[an independent-particle absorption spectrum (r²SCAN, shifted to HSE06's gap)] TiSnO4 (titanium tin oxide) (space group #13), gap: HSE06, wavelength: 589, thickness: 500: Abbe's number = 24.9
[an independent-particle absorption spectrum (r²SCAN, shifted to HSE06's gap)] dilithium metasilicate (Li2SiO3) (space group #12), gap: HSE06, wavelength: 157, thickness: 500: Abbe's number = 95.8
[an independent-particle absorption spectrum (r²SCAN+D3, shifted to HSE06's gap)] K3NbS4 (potassium niobium sulfide) (space group #217) (remark: on HSE06's gap): Abbe's number = 9.8
[an independent-particle absorption spectrum (r²SCAN+rVV10, shifted to HSE06's gap)] Li2ZnSiS4 (space group Pc), gap: HSE06, wavelength: 1030, thickness: 500: Abbe's number = 25.4